Simulation summary

## orthorhombic SnZnN$_2$ in Pna2$_1$, no. 33
r2SCAN results
net moment: 0.00 μB/atom

## (100) SnPb$_2$SSe$_2$ surface in Imm2, no. 44, 8.4 Å thin film
N12 results
surface ionization energy: 4.15 eV

## Hg$_3$Zn$_3$SeTe$_5$ in Pmm2, no. 25
PBEsol results
remark: without LO-TO splitting
top optical phonon: 186 cm-1

## Ce2ScI6 in C2/m
r2SCAN+rVV10 results
sizes of spin moments (with spin-orbit coupling, Ce): 1.49 μB
sizes of spin moments (with spin-orbit coupling, Sc): 0.61 μB
net spin moment (with spin-orbit coupling): 4.98 μB per formula unit

## Ni$_4$NbZr$_4$P$_4$ in I4/m, no. 87
r2SCAN results
plasma frequency: 2.72 eV
rms Fermi velocity: 2.44 ×10⁵ m/s
resistivity times mean free path: 17.8 ×10⁻¹⁶ Ω m²
lowest plasma frequency: 2.48 eV
highest plasma frequency: 3.13 eV
resistivity times mean free path along best axis: 14.6 ×10⁻¹⁶ Ω m²

## Cs2Hg6S7 in P42nm
r2SCAN+rVV10 results
mean electron mass: 0.20 m_e

## Rb2MgZnF6 in Fm-3m
LDA results
energy of formation: -3.13 eV/atom

## Ir$_3$Nb in P6$_3$/mmc, no. 194
MACE-MPA-0 (machine-learned potential) results
energy of formation: -0.56 eV/atom

## YNa$_5$O$_4$ in Immm, no. 71
r2SCAN+rVV10 results
density: 3.16 g/cm³
energy above competing phases: 59 meV/atom
cohesive energy: 4.15 eV/atom

## marcasite-type RuP$_2$ in Pnnm, no. 58, calculated at 600 K
r2SCAN results
lattice thermal conductivity within one 100 nm grain (a): 12 W/(m K)
lattice thermal conductivity within one 100 nm grain (b): 13 W/(m K)
lattice thermal conductivity within one 100 nm grain (c): 14 W/(m K)

## CaLaBiTe in R3m, electrons
r2SCAN + SOC results
remark: The undoped crystal's own electrons and holes change the coefficient by 10 μV/K or more up to 10¹⁸ per cm³ at 300 K, up to 10¹⁹ at 600 K and up to 10²⁰ at 900 K, and the second set's often at heavier doping and lower temperature too. Those values hang on the gap, and on giving electrons and holes the same relaxation time. r2SCAN usually makes a gap too narrow. HSE06 gives these bands a gap of 0.14 eV
Seebeck coefficient at 600 K (doping 1e+18 per cm³): -117 μV/K
Seebeck coefficient at 600 K (doping 1e+19 per cm³): -189 μV/K
Seebeck coefficient at 600 K (doping 1e+20 per cm³): -176 μV/K
Seebeck coefficient at 600 K (doping 1e+21 per cm³): -56 μV/K

## PdZn$_6$Co in P4/mmm, no. 123, at 10 gigapascals
PBEsol results
density of states within about 0.2 eV of the Fermi level: 0.473 states/eV per atom